Simulation summary

| Compound | Method | Remark | Pressure [GPa] |
|---|---|---|---|
| amorphous C$_{38}$H$_{31}$Si$_{31}$ (density 2.325 g/cm³) | r2SCAN+rVV10 | a learned potential made the glass | -2.6 |